Simulation summary

Q: What does HSE06 hybrid DFT give for the v_{B} defect in Bi3TeO9B [No. 173]?
A: The (2+/+) CTL above the VBM is 0.78 eV, the (2+/+) CTL below the CBM is 3.25 eV, the (+/-) CTL above the VBM is 1.58 eV, the (+/-) CTL below the CBM is 2.45 eV, the (-/3-) CTL above the VBM is 1.63 eV and the (-/3-) CTL below the CBM is 2.40 eV.

Task: estimate the HSE06 hybrid DFT result for Ti on Al's site in AgAlO2 [P63/mmc] (remark: further charges may be stable).
Answer: (+/0) CTL above the VBM 2.35 eV and (+/0) CTL below the CBM 0.49 eV

Q: What does r²SCAN+rVV10 with HSE06 band edges give for Pb on Bi's site in orthorhombic BiSbSe3 [Pnma]?
A: The (+/-) CTL above the VBM is 0.34 eV and the (+/-) CTL below the CBM is 1.00 eV.

Task: estimate the HSE06 hybrid DFT result for the N_{i} defect in wurtzite AlN [No. 186].
Answer: (2+/+) CTL above the VBM 0.42 eV, (2+/+) CTL below the CBM 5.18 eV, (+/0) CTL above the VBM 2.22 eV, (+/0) CTL below the CBM 3.38 eV, (0/-) CTL above the VBM 2.74 eV and (0/-) CTL below the CBM 2.86 eV

Task: estimate the HSE06 hybrid DFT result for the N_{O} defect in CaSeO4 [No. 88].
Answer: (3+/2+) CTL above the VBM 1.32 eV, (3+/2+) CTL below the CBM 4.46 eV, (0/-) CTL above the VBM 2.88 eV and (0/-) CTL below the CBM 2.90 eV

Q: What does DD-RSH-CAM give for I vacancy in alpha-BeI2 [Ibam]?
A: The (+/0) CTL above the VBM is 3.23 eV, the (+/0) CTL below the CBM is 2.65 eV, the (0/-) CTL above the VBM is 4.10 eV and the (0/-) CTL below the CBM is 1.79 eV.

Task: estimate the HSE06 hybrid DFT result for the Bi_{i} defect in BiYO3 [No. 62] (remark: further charges may be stable).
Answer: (5+/3+) CTL above the VBM 0.33 eV, (5+/3+) CTL below the CBM 3.62 eV, (3+/+) CTL above the VBM 1.66 eV and (3+/+) CTL below the CBM 2.28 eV

Q: What does r²SCAN with HSE06 band edges give for the Zr_{K} defect in K2ZrB2O6 [No. 166]?
A: The (0/-) CTL above the VBM is 4.90 eV and the (0/-) CTL below the CBM is 0.40 eV.

Q: What does HSE06 hybrid DFT give for the La_{Hf}-Mg_{Hf} complex in HfO2 [No. 29] (remark: the host may rearrange around La_Hf–Mg_Hf(+2); the host may rearrange around La_Hf–Mg_Hf(+1))?
A: The (2+/+) CTL above the VBM is 0.36 eV and the (2+/+) CTL below the CBM is 5.73 eV.

Q: What does HSE06 hybrid DFT give for the S_{N} defect in La3ONS2 [No. 12]?
A: The (+/0) CTL above the VBM is 2.88 eV and the (+/0) CTL below the CBM is 0.04 eV.

Task: estimate the PBE0 result for the Y_{Ca}-H_{i} complex in fluorite CaF2 (remark: Y_Ca–H_i(+2) is lower with its parts further apart).
Answer: (2+/0) CTL above the VBM 5.78 eV

Task: estimate the r²SCAN+rVV10 with HSE06 band edges result for the S_{i} defect in PrCsS2 [No. 166] (remark: 4f levels left out).
Answer: (2+/0) CTL above the VBM 0.64 eV, (2+/0) CTL below the CBM 2.37 eV, (0/2-) CTL above the VBM 2.75 eV and (0/2-) CTL below the CBM 0.25 eV